Computed values

Q: What does HSE06 give for Ta2Au3 in Fmmm?
A: The cell volume (Z = 4) is 347.2 Å³.

Task: estimate the OFR2 result for Pb3Ge5 in Pmm2.
Answer: cell volume (Z = 1) 230.9 Å³

Task: estimate the PET-MAD-S 1.6 (machine-learned potential) result for TiWCu in No. 129.
Answer: cell volume 87.52 Å³ and number of atoms in the cell 6

Task: estimate the MACE-MPA-0 (machine-learned potential) result for NiPtCo₂O₄ in No. 10.
Answer: cell volume (Z = 1) 85.08 Å³

Task: estimate the HSE06 result for LiClF₂ in No. 194.
Answer: cell volume (Z = 2) 108.4 Å³

Task: estimate the MACE-MPA-0 (machine-learned potential) result for Pt4GaSi in P4/mmm.
Answer: cell volume 97.00 Å³ and number of atoms in the cell 6

Q: What does r2SCAN give for CrNiSi₂ in No. 12?
A: The cell volume (Z = 4) is 201.1 Å³ and the volume per atom is 12.57 Å³.

Task: estimate the PET-OMAD-S (machine-learned potential) result for α-cristobalite SiO2 in P41212.
Answer: cell volume (12 atoms) 178.5 Å³ and volume per atom 14.87 Å³

Q: What does r2SCAN+rVV10 give for AgN₂Br in No. 38?
A: The cell volume (Z = 2) is 194.9 Å³.

Q: What does PBE give for rock-salt LiCl?
A: The cell volume (8 atoms) is 136.6 Å³ and the volume per atom is 17.08 Å³.

Q: What does HSE06 give for CaNdGa₃O₇ in No. 4?
A: The cell volume (24 atoms) is 328.6 Å³.

Task: estimate the GAM result for Hg₃MgTe₄ in No. 160.
Answer: cell volume (hexagonal axes) 924.4 Å³ and number of formula units Z 3

Task: estimate the revPBE0 result for NaAlSi in P63/mmc.
Answer: cell volume 143.5 Å³, number of atoms in the cell 6 and volume per atom 23.92 Å³

Task: estimate the r2SCAN+rVV10 result for Cs₃Hg₆Bi in No. 160.
Answer: cell volume (hexagonal axes, Z = 3) 1115 Å³ and volume per atom 37.17 Å³

Q: What does rigid-ion Morse (force field) give for Mg₂ZrTiO₆ in No. 225?
A: The cell volume is 498.5 Å³, the number of formula units Z is 4 and the volume per atom is 12.46 Å³.

Q: What does PBE give for NiRu in R-3m?
A: The cell volume (hexagonal axes) is 151.1 Å³ and the number of formula units Z is 6.

Task: estimate the r2SCAN result for Ca₇Ge₃N₂ in No. 65.
Answer: cell volume (24 atoms) 532.6 Å³ and volume per atom 22.19 Å³

Q: What does r2SCAN+D3(BJ) give for YPdGa2 in Cmcm?
A: The cell volume is 288.2 Å³ and the number of formula units Z is 4.

Task: estimate the r2SCAN+U result for SrFePoO₆ in No. 5.
Answer: cell volume (18 atoms) 260.8 Å³

Task: estimate the r2SCAN+U result for Cs₄Mn₃(AsF₆)F₉ in No. 59.
Answer: cell volume (46 atoms) 870.8 Å³

Q: What does r2SCAN give for BiHfVO₆ in No. 18?
A: The cell volume (18 atoms) is 231.3 Å³ and the volume per atom is 12.85 Å³.

Q: What does PBEsol give for Hf4MoPd3 in P4/mmm?
A: The cell volume is 141.7 Å³ and the number of formula units Z is 1.

Task: estimate the SevenNet-0 (machine-learned potential) result for GdSbO₄ in No. 13.
Answer: cell volume (12 atoms) 160.8 Å³

Task: estimate the PBEsol result for Li₄In₂GaBi in No. 166.
Answer: cell volume (hexagonal axes) 456.2 Å³, number of atoms in the cell 24 and volume per atom 19.01 Å³

Q: What does HSE06 give for Na2Zn2AsP in P-6m2?
A: The cell volume is 127.1 Å³ and the number of atoms in the cell is 6.

Task: estimate the r2SCAN+rVV10 result for RbLiS in No. 129.
Answer: cell volume (6 atoms) 138.3 Å³

Q: What does r2SCAN+rVV10 give for hemimorphite (Zn₄Si₂O₇(OH)₂·H₂O)?
A: The cell volume is 454.4 Å³ and the number of formula units Z is 2.

Q: What does r2SCAN+SOC give for stannite Cu₂ZnGeS₄ in No. 121?
A: The cell volume is 296.3 Å³, the number of formula units Z is 2 and the volume per atom is 18.52 Å³.

Q: What does PBEsol give for VRh₈ in No. 139?
A: The cell volume (Z = 2) is 241.1 Å³.

Task: estimate the PBE result for PdPtSbAs in No. 156.
Answer: cell volume (4 atoms) 80.36 Å³

Q: What does SevenNet-0 (machine-learned potential) give for GaAl₃N₄ in No. 6?
A: The cell volume is 87.10 Å³ and the number of formula units Z is 1.

Q: What does r2SCAN give for HfZr₃Nb₄N₄ in No. 107?
A: The cell volume is 344.9 Å³, the number of formula units Z is 2 and the volume per atom is 14.37 Å³.